Computed values

## rhombohedral Co1 Ni2 O6 Te1 in R3
HSE06 results
computed minimum direct energy gap: 3.15 eV
computed band gap including spin-orbit coupling: 3.08 eV

## triclinic Fe3 Ga2 Si3 in P-1
r2SCAN results
elastic constant C24: 19.0 GPa
elastic constant C25: -0.2 GPa
elastic constant C26: -15.6 GPa
elastic constant C34: -4.9 GPa
elastic constant C35: 0.2 GPa
elastic constant C36: 8.6 GPa

## monoclinic O2 Sr1 in C2/c, +2.25% [010]/[001] shear strain
PBEsol results
remark: doubtful: the differences between the cells may be largely numerical noise or rounding
direction-averaged hole mass mh (harmonic mean): 1.641 mₑ

## CoSbS3 in Pnma, interstitial H, in the growth that favours it most
r2SCAN with HSE06 band edges results
formation energy with the Fermi level at midgap: 0.94 eV

## hexagonal Al1 Cu1 Pd1 Zr1 in P-6m2
r2SCAN results
Al 3p electron count per atom (filled states): 2.5
occupied Al 3p band centre relative to EF: -2.85 eV

## trigonal ordered Hg0.5Zn0.5Te in P3m1
HSE06 results
volume per atom: 32.1 Å3/atom

## CaNi(AsO4)(OH) in P212121
r2SCAN+U results
vibrational free energy at 50 K: 98 meV atom⁻¹
vibrational free energy at 100 K: 97 meV atom⁻¹
vibrational free energy at 200 K: 90 meV atom⁻¹
vibrational free energy at 298 K: 75 meV atom⁻¹
vibrational free energy at 600 K: -1 meV atom⁻¹
vibrational free energy at 1000 K: -155 meV atom⁻¹

## Nb6MoPt in I4/mmm
r2SCAN results
elastic constant C11: 294 GPa
elastic constant C12: 176 GPa
elastic constant C13: 149 GPa
elastic constant C33: 304 GPa
elastic constant C44: 68.1 GPa
elastic constant C66: 60.7 GPa

## Cu2HgSiSe0.417S3.583 in Pmn21, random alloy
r2SCAN results
volume per atom: 19.5 Å3/atom

## hexagonal Ru5 Ta1 in P-62m
r2SCAN results
net spin moment: 0.00 μB per atom

## rhombohedral At1 La1 S1 in R-3m
r2SCAN+rVV10 results
volume per atom: 36.3 Å3/atom

## amorphous Al–Si–Y–O–N (17.6 at.% Al, 11.7 at.% Si, 9.8 at.% Y, 53.6 at.% O and 7.3 at.% N)
r2SCAN+rVV10 results
remark: a learned potential made the glass
electronic dielectric constant εel: 3.13
ε_static: 10.4

## trigonal Ag2 As2 Sn1 in P-3m1
PBEsol results
near-Fermi-level density of states (DOS, window half-width ≈ 0.4 eV): 0.421 states/eV per atom

## orthorhombic Ga1 Pr1 in Cmcm
r2SCAN results
remark: 4f moments left out; the magnetic order is undecided
maximum on-site magnetic moment: 0.09 μB
saturation magnetic polarisation Js: 0.05 T
absolute DOS spin polarization at EF: 44 %
energetic preference for ferromagnetism over the lowest-lying alternative ordering: 4 meV per magnetic atom

## rhombohedral Au1 P1 Si1 in R3m, 300 K
r2SCAN results
cubic anharmonicity of the forces at classical thermal amplitudes as a percentage of the harmonic term: 15
percent 4-phonon contribution to τ⁻¹ of heat-carrying phonons: 28
coherences' conductivity κC as a percentage of total lattice thermal conductivity: 0.00

## tetragonal Fe1 I4 in I-42m
r2SCAN+rVV10 results
net spin moment: 0.80 μB per atom

## In3PaBr7 in Cm
r2SCAN+rVV10 results
net spin moment: 0.09 μB per atom

## monoclinic Ba2 N2 O11 Ti6 in Cm
r2SCAN results
convex hull distance ΔE_hull: 16 meV atom⁻¹
E_coh: 6.57 eV per atom
density: 4.73 g cm⁻³

## cubic O12 Sr4 Ta1 Ti3 in Im-3m, neutral O self-interstitial (O(i)), 40-atom supercell
GAM results
near-Fermi-level density of states (DOS, window half-width ≈ 0.4 eV): 0.050 states/eV per atom

## AlPSe2S2 in P222
r2SCAN results
remark: signs depend on the cell's orientation
SHG coefficient d14: -2.02 pm/V

## orthorhombic Ag6 Au5 Zn1 in Immm, (001) facet, slab thickness = 18.1 Å
r2SCAN+D4 results
remark: doubtful
near-Fermi-level density of states (DOS, window half-width ≈ 0.2 eV): 0.285 states/eV per atom

## monoclinic Ni1 P2 Se6 in C2, p-type carriers
HSE06 with spin–orbit coupling results
Seebeck coefficient α for a doping density of 1e+18/cm³ at 300 K: 440 uV/K
Seebeck coefficient α for a doping density of 1e+19/cm³ at 300 K: 250 uV/K
Seebeck coefficient α for a doping density of 1e+20/cm³ at 300 K: 103 uV/K
Seebeck coefficient α for a doping density of 1e+21/cm³ at 300 K: 60 uV/K

## rhombohedral Ca1 Cl1 Cs1 S1 in R3m
optPBE-vdW results
lowest zone-center optical phonon frequency (negative if imaginary): 71.62 1/cm

## tetragonal Co3 Cr2 Zn1 in P4/mmm
r2SCAN results
bare Drude plasma energy: 3.47 eV
lowest principal unscreened plasma frequency: 2.30 eV
lowest plasmon energy: 14.66 eV
percentage of solar radiation absorbed by an opaque slab: 40 %
visible light transmittance of a 10 nm film: 12 %
bandwidth of hyperbolic dispersion: 0.00 eV

## orthorhombic Ba3 In4 Pt4 in Immm, (001) facet, terminated by BaPt2 over Ba
r2SCAN results
work function φ: 3.12 eV

## La2OsPtP2O2 in P-4m2
r2SCAN results
computed band gap: 0.00 eV

## rhombohedral Cu6 Sn1 in R-3
r2SCAN results
heat of formation: 0.04 eV per atom

## tetragonal Cl5 Cs2 Cu1 in I4mm
r2SCAN+rVV10 results
hole effective mass mh* in the (001) plane: 3.2 mₑ
c-axis hole effective mass: 1.5 mₑ

## cubic Ca2 O7 Ru2 in Fd-3m
r2SCAN results
net spin moment: 0.00 μB per atom

## cubic Ni3 Si1 in Fm-3m
PBEsol results
volume per atom: 10.5 Å3/atom

## monoclinic As1 Au1 O4 in C2/c, S atom occupying an O lattice site (SO), 8f site at (0.02, 0.23, 0.07)
r2SCAN with HSE06 band edges results
number of unpaired spins in charge state +1: 1
number of unpaired spins in charge state 0: 0.00

## orthorhombic Ba1 Cu1 Sn2 in Cmcm
r2SCAN results
temperature coefficient of resistance (TCR) at 300 K: 0.34 % per K
resistivity ρ at T = 77 K: 6.8 μΩ cm
lowest 8 nm nanowire resistivity among the three axes at 300 K: 42 μΩ cm
current-weighted electron mean free path at 300 K: 6.9 nm
Drude scattering time τ at 300 K: 8.7 fs
κel at 300 K from the Wiedemann–Franz relation: 23 W/(m·K)